First-principles data

We ran LDA on O3-NaCoO$_2$ (+2% biaxial strain in the (0001) plane, other dimensions held) and found that its energy relative to the unstrained cell is 10.01 meV/atom and its mean in-plane stress, positive in tension is 8.632 GPa.
When Ga$_4$Te$_2$SeS [Pm, monoclinic] (-1% uniaxial strain along [010]) is calculated with rev-vdW-DF2, the energy relative to the unstrained cell is 0.648 meV/atom and the uniaxial stress, positive in tension is -0.703 GPa.
When YSc$_5$WO$_{12}$ [P1, triclinic] (+2% biaxial strain in the (001) plane) is calculated with GGA-PBEsol, the energy relative to the unstrained cell is 7.877 meV/atom and the mean in-plane stress, positive in tension is 5.274 GPa.
We ran optPBE-vdW on ZrSe$_5$ [Cmcm, orthorhombic] (-2.4% uniaxial strain along [001]) and found that its energy relative to the unstrained cell is 3.459 meV/atom and its uniaxial stress, positive in tension is -1.663 GPa.
When Si [Ia$\bar{3}$, cubic] (+1% biaxial strain in the (111) plane) is calculated with vdW-DF2, the energy relative to the unstrained cell is 2.107 meV/atom and the mean in-plane stress, positive in tension is 1.614 GPa.
When CuAl2-type AgIn$_2$ (-2% biaxial strain in the (001) plane) is calculated with PET-MAD-S 1.6 (machine-learned potential), the energy relative to the unstrained cell is 4.131 meV/atom and the mean in-plane stress, positive in tension is -1.512 GPa.
When Bi2InO4F [C2/m] (+1.6% biaxial strain in the (001) plane, other dimensions held) is calculated with MACE-MPA-0 (machine-learned potential), the energy relative to the unstrained cell is 4.654 meV/atom and the mean in-plane stress, positive in tension is 3.050 GPa.
We ran SevenNet-0+D3(BJ) (machine-learned potential) on Sn$_3$GeS$_2$Se$_6$ [P3m1, trigonal] (+1.2% uniaxial strain along [1-100]) and found that its energy relative to the unstrained cell is 0.739 meV/atom and its uniaxial stress, positive in tension is 0.818 GPa.
We ran GGA-PBEsol on blue gold (AuIn$_2$) (+3% biaxial strain in the (110) plane, other dimensions held) (remark: doubtful) and found that its energy relative to the unstrained cell is 17.92 meV/atom.
We ran GGA-PBEsol on MgCuAgZn$_6$ [Cm, monoclinic] (+1.5% biaxial strain in the (010) plane) (remark: doubtful) and found that its energy relative to the unstrained cell is 2.605 meV/atom.
When Cd4Hg2SeSTe4 [C222] (-0.5% biaxial strain in the (001) plane) is calculated with Stillinger-Weber (force field), the energy relative to the unstrained cell is 0.341 meV/atom and the mean in-plane stress, positive in tension is -0.352 GPa.
We ran PET-OMAD-S (machine-learned potential) on Cu2HgSnS4 [I-42m] (-4.5% uniaxial strain along [100], other dimensions held) and found that its energy relative to the unstrained cell is 12.06 meV/atom and its uniaxial stress, positive in tension is -4.219 GPa.